Task: estimate the DFT (PBEsol) result for hexagonal zirconium cobalt arsenide (Zr$_2$CoAs$_2$) (No. 194).
Answer: unit-cell volume 168.8 Å³, number of atoms in the cell 10 and volume per atom 16.88 Å³

Task: estimate the DFT (PBE) result for trigonal molybdenum iron arsenide (MoFeAs$_8$) (No. 163).
Answer: unit-cell volume 361.2 Å³ and number of formula units Z 2